DFT results

| Crystal | Space group | Theory | Result |
|---|---|---|---|
| AuCuCa₂ | Amm2 | r²SCAN | worst-axis ρ_0λ 19.3 ×10⁻¹⁶ Ω m² |
| RhTe2 | C2/m | r²SCAN | worst-axis ρ_0λ 176 ×10⁻¹⁶ Ω m² |
| InNi₇Ca₂P₃ | I-4m2 | r²SCAN | worst-axis ρ_0λ 116 ×10⁻¹⁶ Ω m² |
| Pt₄Ac₃Si₂ | C2/m | r²SCAN | worst-axis ρ_0λ 34.8 ×10⁻¹⁶ Ω m² |
| InRh₂Hf₂ | P4/mbm | r²SCAN | worst-axis ρ_0λ 16.0 ×10⁻¹⁶ Ω m² |
| Ga₂Ir₂Ba₂B | C2/m | r²SCAN | worst-axis ρ_0λ 27.3 ×10⁻¹⁶ Ω m² |
| La3MgO | Imm2 | r2SCAN+rVV10 | worst-axis ρ_0λ 26.0 ×10⁻¹⁶ Ω m² |
| Au₃RhLa₂Ge₄ | P-4m2 | r²SCAN | worst-axis ρ_0λ 24.9 ×10⁻¹⁶ Ω m² |
| Au₂La₆N | P2₁/c | r²SCAN | worst-axis ρ_0λ 41.4 ×10⁻¹⁶ Ω m²; spin polarization P of the electric current -7 % |
| SnIn₄La₅ | P4/mmm | r²SCAN | worst-axis ρ_0λ 39.9 ×10⁻¹⁶ Ω m² |
| ZnFe₄Zr₅ | P4/mmm | r²SCAN | worst-axis ρ_0λ 45.0 ×10⁻¹⁶ Ω m² |
| Ti6InAl5 | Immm | r²SCAN | worst-axis ρ_0λ 23.4 ×10⁻¹⁶ Ω m² |